Computed values

At the GGA-PBEsol level, a (11-20) slab of Ge2Te3 in R-3m (4.1 Å thick film) shows a surface energy of 0.3 J/m2.

At the PET-OMAD-S (machine-learned potential) level, a (11-20) slab of ordered CaZnSi0.5Ge0.5 in P-6m2 (4.2 Å thick film) shows a surface energy of 1.1 J/m2.

According to r2SCAN+rVV10, a (10-2) slab of AgFeCl5 in C2/c has a surface energy of 0.2 J/m2.

At the r²SCAN level, a (011) slab of ordered ZnGa1.25Al0.75O4 in Pmma shows a surface energy of 1.8 J/m2.

At the r²SCAN level, a (100) slab of Ba2CaReO6 in P-1 (top layer half a plane of Ca, then BaO2) shows a surface energy of 1.1 J/m2.

At the r²SCAN level, a (010) slab of Ag2CdSnTe3S in Cm shows a surface energy of 0.3 J/m2.

At the r²SCAN level, a (101) slab of Li3Ca2PN4 in P2_1 shows a surface energy of 1.0 J/m2.

According to r²SCAN, a (110) slab of Mn22RuB6 in Cm has a surface energy of 1.9 J/m2.

According to r²SCAN, the (100) surface of Mn10Zn2C5 in C2/m has a surface energy of 1.7 J/m2.

According to r2SCAN+rVV10, a (100) slab of CsLa2CuSe4 in Cmcm (top layer CsLa2CuSe4, then CsLa2CuSe4) has a surface energy of 0.8 J/m2.

At the r²SCAN level, a (011) slab of Mg4Al in Immm (top layer Mg, then Mg and Al) shows a surface energy of 0.9 J/m2.

At the r²SCAN level, a (010) slab of BaNi2Ge2 in Pnma (top layer half a plane of Ba, then Ge) shows a surface energy of 0.8 J/m2.

According to r²SCAN, a (210) slab of RhSbS in P2_13 (top layer S, then S and 2 Rh) has a surface energy of 1.5 J/m2.

At the r²SCAN level, a (100) slab of Lu4SiSe3 in I4/mmm shows a surface energy of 0.7 J/m2.

At the r2SCAN+rVV10 level, the (001) surface of Sc5As4Te in Immm shows a surface energy of 0.9 J/m2.

According to r²SCAN, a (001) slab of ordered Cs1.5Li0.5AgBi in C2/m (remark: may be polar) has a surface energy of 0.3 J/m2.